Computed values

formula & symmetry & theory & M_tot (excl. 4f) [μB per formula unit] & magnetization μ₀M without 4f moments [T] & spin polarization P at EF (%, excl. 4f moments) \\
\hline
Pr2Co7B3 & P6/mmm & r2SCAN & 5.36 & 0.43 & -53 \\